Formula  Symmetry  System  Method  Remark  Surface energy σ [J/m²]
Rh4SiAs3(011) surface  Pm  -  r²SCAN  -  1.08
Ag3CuTeS  P21  (010) surface  r²SCAN+rVV10  perhaps lowered by a distortion  0.37
U2Co3Si  P63/mmc  (21-30) surface  r²SCAN  -  2.30
Cu2BeGeTe4(100) surface  I-4  -  r²SCAN  -  0.60
LaAu4(001) surface  I4/mmm  7.2 Å film  HSE  doubtful: it includes the strain energy of another functional's geometry  0.79
PKU-5 (Al4B6O15)  -  (40-41) surface  r²SCAN+rVV10  may be polar  1.58
rock-salt BaTe  Fm-3m  (100) surface, ending in BaTe over BaTe  r²SCAN+rVV10  -  0.38
K2SnH6(331) surface  Fm-3m  -  r²SCAN  -  0.08
2H-AgFeO2(11-20) surface  -  top layer AgFeO2, then AgFeO2  r²SCAN+U  -  1.03
Cu2ZnSiTe2S2(100) surface  C2  -  r²SCAN+rVV10  may be polar  1.01
ScIn5O8(0001) surface  R-3m  -  r²SCAN+rVV10  perhaps lowered by a distortion  1.02
PtRuSbTe3(100) surface  P2_1  -  r²SCAN+rVV10  -  0.93
monoclinic Ag2CO3(10-1) surface  -  top layer 2 O, then C  r²SCAN  -  0.19
AuSn(100) surface  P2_1/m  top layer Sn, then Au  r²SCAN  -  0.61
NiPtSi2  P21/m  (11-1) surface, ending in Ni over Si  r²SCAN  -  1.45
Ca2V2O7(100) surface  P4_12_12  -  r²SCAN  -  0.71
BiHgO2Cl(20-1) surface  C2/m  -  r²SCAN+D4  -  0.41
RuRh3(10-14) surface  R-3m  -  GGA-PBEsol  -  2.54
Ti3SnO8(102) surface  P2/m  -  r²SCAN  -  0.77
Zr4TiZn(101) surface  P4/mmm  12.0 Å film  GAM  doubtful: it includes the strain energy of another functional's geometry  2.17
Au6Ag2Zn3  C2/m  (100) surface, 9.2 Å film  r²SCAN  -  1.03
ZrNb2Fe4Ni(0001) surface  R3m  -  r²SCAN  -  2.55
CdPo(100) surface  F-43m  -  r²SCAN+rVV10  -  0.34
Cu2HfGa  P63/mmc  (21-30) surface  r²SCAN  -  2.02